Simulation summary

| Crystal | Symmetry | Case | Method | Lowest optical phonon at Γ (negative if imaginary) by r2SCAN [cm⁻¹] | Highest phonon at Γ without the LO shift by r2SCAN [cm⁻¹] | Lowest phonon among the waves that double the cell (negative if imaginary) by r2SCAN [cm⁻¹] | Most imaginary phonon (negative, or 0 if there is none) by r2SCAN [cm⁻¹] | Top of the phonon spectrum by r2SCAN [cm⁻¹] | Mean phonon frequency by r2SCAN [cm⁻¹] |
|---|---|---|---|---|---|---|---|---|---|
| Mg13TeS12 | C2/m | - | r2SCAN, harmonic | 61 | 394 | 33 | 0 | 409 | 217 |
| PbBAsO5 | P31 | element: Pb | r2SCAN, harmonic | 53 | 1126 | 40 | 0 | 1136 | 451 |